DFT results

PdCd7P16 [#1] by r2SCANh -> conventional cell volume 542.4 Å³, number of formula units Z 1, volume per atom 22.60 Å³
hafnium monosilicide (HfSi) [#63] by LDA -> cell volume V 130.7 Å³, number of atoms in the cell 8, volume per atom 16.33 Å³
Ba2CeMoS6 [#123] by PBEsol -> unit cell volume 251.2 Å³, number of formula units Z 1
In4GeO8 [C2/m] by PBEsol -> unit cell volume (26 atoms) 344.8 Å³